Calculations on BaCu4Zn9 (I4/mcm) with r2SCAN meta-GGA yield a wavelength of the reflectance dip of 410 nm and a reflectance at the dip of 57 %. With r2SCAN with HSE06 band edges, we obtain for a vacancy on the N sublattice in Ho2Si4CN6 (P21/c) (4e site, x = 0.26, y = 0.53, z = 0.78, in the growth limit that most favours the defect) (remark: further charges may be stable) an energy of formation for net charge +3 with the electron chemical potential at the VBM of -3.00 eV, an energy of formation for net charge +2 with the electron chemical potential at the VBM of -1.81 eV, an energy of formation for net charge +1 with the electron chemical potential at the VBM of -0.86 eV, an energy of formation for net charge 0 with the electron chemical potential at the VBM of 2.66 eV and an energy of formation for net charge -1 with the electron chemical potential at the VBM of 6.20 eV. With r2SCAN meta-GGA, we obtain for Zr3C2N (C2/c) an elastic stiffness constant C44 of 191 GPa, an elastic stiffness constant C55 of 190 GPa, an elastic stiffness constant C66 of 183 GPa, an elastic stiffness constant C15 of -7.9 GPa, an elastic stiffness constant C25 of 9.2 GPa and an elastic stiffness constant C35 of 1.6 GPa. Calculations on FeCo2CuN (P4/mmm) with r2SCAN meta-GGA yield an average Bader charge of Fe of 0.74 e, an average Bader charge of Co of 0.45 e, an average Bader charge of Cu of -0.19 e and an average Bader charge of N of -1.44 e. With r2SCAN meta-GGA, we obtain for HfTi2Fe9 (R-3m) a n(Hf 5d) per atom summed over filled states of 3.1, a centroid of the occupied Hf 5d PDOS (EF = 0) of -2.54 eV, a n(Ti 3d) per atom summed over filled states of 2.9, a centroid of the occupied Ti 3d PDOS (EF = 0) of -1.93 eV, a n(Fe 3d) per atom summed over filled states of 6.8 and a centroid of the occupied Fe 3d PDOS (EF = 0) of -2.54 eV. With r2SCAN meta-GGA, we obtain for tetragonal Heusler Pt2MnGa a magnetization M of 1.09 μB per atom. With WC, we obtain for Rh2PbAs (Pmc21) (remark: doubtful: it includes the strain energy of another functional's geometry) a ΔHf of -0.17 eV/atom. Calculations on In5Pb3 (P4/mmm) with r2SCAN meta-GGA yield an interband contribution to ε2 at 0.5 eV of 117, an interband contribution to ε2 at 0.75 eV of 80, an interband contribution to ε2 at 1 eV of 52, an interband contribution to ε2 at 1.25 eV of 33, an interband contribution to ε2 at 1.5 eV of 27 and an interband contribution to ε2 at 2 eV of 20. Calculations on C12H12O4 (P21) with HSE06 hybrid DFT yield a computed Eg of 2.81 eV. Calculations on Zr3GeO8 (P-43m) with HISS yield a Debye temperature (elastic) of 642.4 K. With r2SCAN+rVV10, we obtain for Pm-3m ThTe(110) on P-4m2 AlInP2(112) [zincblende (110)] a shortest distance across the interface of 2.79 angstrom and an interface dipole potential step ΔV of -1.18 eV. Calculations on interstitial Y in Y3ScO6 (Ia-3) with HSE06 hybrid DFT (remark: further charges may be stable) yield a (3+/2+) triple donor level above the valence band of 3.47 eV, a (3+/2+) triple donor level below the conduction band of 1.90 eV and a (2+/+) double donor level below the conduction band of 0.98 eV. Calculations on HgCd2S3 (Cc) with HSE06 hybrid DFT yield a computed Eg of 1.52 eV. Calculations on Sc12IrIn3 (P4/mmm) with r2SCAN meta-GGA yield an orbital-resolved DOS at EF for Sc 3d (eV⁻¹ per Sc atom) of 0.83, an orbital-resolved DOS at EF for Ir 5d (eV⁻¹ per Ir atom) of 0.31, an orbital-resolved DOS at EF for In 5s (eV⁻¹ per In atom) of 0.008 and an orbital-resolved DOS at EF for In 5p (eV⁻¹ per In atom) of 0.27. With r2SCAN+U, we obtain for FeNbO3F (P21/m) an average Fe vibrational frequency ωav of 180 1/cm, an average Nb vibrational frequency ωav of 271 1/cm, an average O vibrational frequency ωav of 436 1/cm and an average F vibrational frequency ωav of 271 1/cm. Calculations on Cd2P2O7(110) (C2/m) with G0W0@r2SCAN, with the vacuum from r2SCAN yield a depth of the G0W0 conduction band minimum below the vacuum level at the most stable surface of 2.73 eV and an ionisation energy of the most stable surface (G₀W₀) of 8.73 eV. Calculations on RbTeF5 (Pnma) with r2SCAN meta-GGA yield an energy spacing of the two uppermost valence bands of 0.00 eV. Calculations on Ag2NiF4 (Pbam) (300 K) with r2SCAN+U yield a phononic part of the thermal conductivity for heat flow along the crystallographic a axis of 1.2 W/(m·K), a κL along b of 0.85 W/(m·K) and a c-axis lattice thermal conductivity of 2.1 W/(m·K). Calculations on wurtz-stannite Li2CdSiS4 with r2SCAN meta-GGA yield an electron effective mass along a of 0.20 m_0, an electron effective mass me* along the c direction of 0.43 m_0 and an electron effective mass along b of 0.47 m_0. Calculations on a RuAl2(111)/zinc-blende BN(110) junction with r2SCAN+rVV10 yield a W_sep of 1.67 J m⁻², a shortest distance across the interface of 1.89 angstrom and an interface dipole potential step ΔV of -0.450 eV. Calculations on FeTaO4 (C2/m) with r2SCAN+U yield a ΔHf of -2.58 eV/atom. Calculations on V3Mn2ReCo3Pt3 (P-1) (-0.75% (100) biaxial strain) with GGA-PBEsol (remark: doubtful) yield a computed Eg of 0.00 eV. With r2SCAN meta-GGA, we obtain for SrMgGa2 (Pnma) a n(Ga 4s) per atom summed over filled states of 1.3, a centroid of the occupied Ga 4s PDOS (EF = 0) of -6.19 eV, a n(Ga 4p) per atom summed over filled states of 2.9 and a centroid of the occupied Ga 4p PDOS (EF = 0) of -1.97 eV. With r2SCAN meta-GGA, we obtain for Sc3Pt2Ga3 (P-62m) a L* (CIELAB colour) of 81, a CIELAB a* of 2, a b* of 7 and a chroma (C*ab) of 8. Calculations on Fr2MoAgI6 (Fm-3m) with GGA-PBEsol yield a V/N of 38.0 A^3/atom. With r2SCAN+rVV10, we obtain for GeI2 (P63mc) an energy spacing of the two uppermost valence bands of 0.00 eV. With r2SCAN+rVV10 with HSE06 band edges, we obtain for N replacing O in ZnMoTeO6 (P21212) (Wyckoff position 4c at (0.24, 0.18, 0.21), growth conditions giving the defect its lowest formation energy) (remark: further charges may be stable) an energy of formation for net charge +3 with the electron chemical potential at the VBM of 0.41 eV, an energy of formation for net charge +2 with the electron chemical potential at the VBM of 1.55 eV, an energy of formation for net charge +1 with the electron chemical potential at the VBM of 2.65 eV, an energy of formation for net charge 0 with the electron chemical potential at the VBM of 3.91 eV and an energy of formation for net charge -1 with the electron chemical potential at the VBM of 5.24 eV. Calculations on La3NiRh2InSn2 (Amm2) with r2SCAN meta-GGA yield a Fermi-level DOS including spin-orbit effects of 0.70 per eV per atom. With r2SCAN+rVV10 with HSE06 band edges, we obtain for Pm-3m ThTe(110) on C2/m Zn2V2O7(021) (remark: this method failed a lab check: a barrier's change between two metals on one substrate) a barrier height ΦBn of 0.22 eV and a barrier height ΦBp of 3.23 eV. Calculations on Mg(10-11)/MgWO4(110) with r2SCAN+rVV10 with HSE06 band edges (remark: this method failed a lab check: a barrier's change between two metals on one substrate) yield a barrier height ΦBn of 0.29 eV and a barrier height ΦBp of 4.52 eV. Calculations on Bi3TaO7(110) (C2221) (a half layer of O termination above Bi, Bi, a half layer of O and O) with r2SCAN meta-GGA yield a surface energy σ of 0.49 J m⁻². With r2SCAN+rVV10 with HSE06 band edges, we obtain for W(110) on β-NaFeO2-structured MgSiN2(100) a barrier height ΦBn of 2.77 eV.